Computed values

At the spin-polarised G₀W₀@r²SCAN+U level, spinel CoFe₂O₄ (start: r²SCAN+U) shows an E(lowest empty d) − E_CBM (G0W0, r2SCAN+U starting point) of 0.00 eV.